Calculated properties

Formula, Symmetry, System, Method, Remark, Result
Ba2CuAu6Si, R-3m, -, r2SCAN, -, real relative permittivity (n² − k²) at 633 nm -4.2; ε″(633 nm) 12
La3NiRh2InSn2, "Amm2, #38", -, r2SCAN, -, calculated E_gap 0.00 eV
ThCl4, I41/amd, Y on Th's site, r2SCAN+rVV10 with HSE06 band edges, further charges may be stable, no. of unpaired electrons for defect charge 0 1; no. of unpaired electrons for defect charge -1 0.00
RhPtZn, "Pm, #6", -, r2SCAN, -, Pt–Zn nearest-neighbor distance 2.59 Å; Rh–Zn nearest-neighbor distance 2.62 Å
Mg2PdNi, "P4/mmm, #123", -, r2SCAN, without LO-TO splitting, highest phonon wavenumber at q = 0 (without LO–TO splitting) 328 1/cm
HfHSBr, R3m, -, r2SCAN+rVV10, -, hole effective mass m_h* in the (001) plane 0.77 mₑ; hole effective mass along c 2.1 mₑ
Ti4CN3, "R-3m, #166", -, r2SCAN, -, average Bader volume per Ti atom 7.7 Å³; average Bader volume per C atom 12.1 Å³; average Bader volume per N atom 11.4 Å³
Ba6MgAl2, Immm, -, r2SCAN, -, electron count per formula unit in the interstitial region 0.43
NiSc7Br12, "R-3, #148", "(31-42) surface plane, Sc-terminated, with NiSc5Br12 beneath, from the bulk band edges", HSE06, -, CBM depth below vacuum 3.07 eV
RbBe2B2O4(BO3), Pmn21, -, r2SCAN, signs depend on the cell's orientation, frequency-doubling coefficient d33 0.61 pm/V; frequency-doubling coefficient d32 -0.32 pm/V; frequency-doubling coefficient d31 -0.09 pm/V
AgAu6Al, "P4/mmm, #123", -, r2SCAN, -, DOS at the Fermi level (SOC included) 0.31 per eV per atom
NaBS2O8, P2/c, "B vacancy, in the growth that favours it most", r2SCAN with HSE06 band edges, further charges may be stable, energy of formation for net charge +1 with the electron chemical potential at the VBM 3.29 eV; energy of formation for net charge 0 with the electron chemical potential at the VBM 4.42 eV; energy of formation for net charge -1 with the electron chemical potential at the VBM 6.81 eV; energy of formation for net charge -2 with the electron chemical potential at the VBM 9.16 eV; energy of formation for net charge -3 with the electron chemical potential at the VBM 14.14 eV
BaAu4Al8Si, "I4/mmm, #139", -, r2SCAN, -, E_form -0.52 eV atom⁻¹
Mg5Rh2Pt, "Pbam, #55", -, r2SCAN, -, mean atomic volume 16.2 Å³ per atom
MoNi2, P6/mmm, -, LDA, -, density of electronic states g(E) within roughly 0.2 eV on either side of the Fermi level 0.832 states/eV per atom; mean magnitude of the group velocity on the Fermi surface 4.170 10⁵ m/s
CsCuTc2O8, "P-3, #147", -, r2SCAN, -, hole effective mass m_h* in the (001) plane 3.9 mₑ
SrMnSi2O6, "C2/c, #15", calculated at 600 K, r2SCAN+U, -, "κ_L,a 2.2 W/(m·K); κ_L along b 1.9 W/(m·K); lattice thermal conductivity along the c axis 3.5 W/(m·K)"
AgVCl6, R-3, -, r2SCAN shifted to the HSE06 gap, -, calculated onset energy in excess of the band gap E_g 0.03 eV; photon energy hν at the 10 per micron onset of direct absorption 1.36 eV; direct-transition absorption coefficient α(589 nm) 27 per μm; maximum theoretical PV efficiency for a 0.5-micrometer-thick absorber (direct absorption only) 32.1 %
Cs4TlF5, "I4, #79", -, r2SCAN shifted to the HSE06 gap + spin-orbit coupling, -, long-wavelength refractive index 1.62; ε_inf 2.63; optical constant n at 589 nm 1.64; long-wavelength birefringence 0.002; Δn(589 nm) 0.002; Abbe number V_d 41
Tl2YBiSe4, "P2/m, #10", -, r2SCAN+rVV10, -, Y–Se nearest-neighbor distance 2.88 Å; Bi–Se nearest-neighbor distance 2.94 Å; Tl–Se nearest-neighbor distance 3.24 Å
Sn(100)/Sn-ended CaSnO3(010), -, -, r2SCAN+rVV10, this method failed a lab check: a work of adhesion's change between two substrates, "ideal work of separation 1.06 J m⁻²; effective work of adhesion min(W_sep, 2γ_metal) 1.06 J m⁻²; contact angle θ 39 °"
HfWSSe3, "P3m1, #156", -, rev-vdW-DF2, -, density of electronic states g(E) within roughly 0.2 eV on either side of the Fermi level 0.204 states/eV per atom
Co7NiSi16, "Fm-3m, #225", -, r2SCAN, -, average linear thermal expansion coefficient at 1000 K 9.7 ppm/K; average linear thermal expansion coefficient at 1300 K 9.8 ppm/K
MgCo2Ge2, "I4/mmm, #139", -, r2SCAN, -, D_calc 6.49 g/cm3; atomisation energy per atom 3.87 eV atom⁻¹; N(E_F) 0.378 per eV per atom